Formula & Space group & Theory & Magnetization M [μB per atom] \\
\hline
BaBeSi2O6 & P21/c & DFT-r2SCAN & 0.0 \\
La₆Ru₃I₂ & P3̄m1, #164 & r²SCAN+rVV10 & 0.0 \\
Cs₂Cr₂O₇ & C2/m, #12 & DFT-r2SCAN & 0.0 \\
Ca₂SnTe₂I₂ & R3̄m, #166 & DFT-PBE & 0.0 \\
K₃Ti₂F₉ & Cm, #8 & r²SCAN+U & 0.0 \\
KTh₂SbSe₃ & Cc, #9 & r²SCAN+rVV10 & 0.0 \\
B₆As₃S & P3̄m1, #164 & r²SCAN+rVV10 & 0.0 \\
CaCu₃Ni₄O₁₂ & Im3̄, #204 & DFT-r2SCAN & 0.1 \\
CaMnIrO₆ & P2₁, #4 & r²SCAN+rVV10 & 0.0 \\
ZrBrClF & P21/m & rev-vdW-DF2 & 0.0 \\
Mg₅Ir₂Pt & R3̄m, #166 & DFT-r2SCAN & 0.0 \\
ScZrN & I4₁md, #109 & DFT-r2SCAN & 0.0 \\
ScOI & Pmmn, #59 & r²SCAN+D4 & 0.0 \\
K₂Ti₅O₈N₂ & Cm, #8 & r²SCAN+rVV10 & 0.0 \\
Ti₂TaCuCd & I4mm, #107 & DFT-r2SCAN & 0.0 \\
CsSnF₃ & R3m, #160 & DFT-PBE & 0.0 \\
NaCrTc₂O₆ & R3, #146 & r²SCAN+U & 0.3 \\
Ra₂Fe₂OSe₂F₂ & I4/mmm, #139 & DFT-r2SCAN & 0.0 \\
KNaRe2N4 & P-3m1 & DFT-r2SCAN & 0.0 \\
Ag₃F₂ & C2/m, #12 & DFT-HSE06 & 0.0 \\
NiAs₂O₆ & P3̄1m, #162 & DFT-PBE & 0.0 \\
LiSb(BO3)2 & Pc & DFT-r2SCAN & 0.0 \\
RbNaCd₃O₄ & Cm, #8 & DFT-r2SCAN & 0.0 \\
K₂Te₇ & R3̄c, #167 & r²SCAN+rVV10 & 0.0 \\
GeAs & P-4 & r²SCAN+D4 & 0.0 \\
ThOTe & P4/nmm & r²SCAN+D4 & 0.0 \\
BaNiS2 & P4/nmm & DFT-PBE & 0.0 \\
RuAl₃Si₂ & I4cm, #108 & DFT-r2SCAN & 0.0 \\
FeMoF6 & P2/c & r²SCAN+U & 0.0 \\
Cs₂AgMnF₆ & I4/mmm, #139 & DFT-r2SCAN & 0.4 \\
ThBC₈ & P1̄, #2 & r²SCAN+rVV10 & 0.0 \\
Nb3Se2S4 & P-6m2 & DFT-PBE & 0.0 \\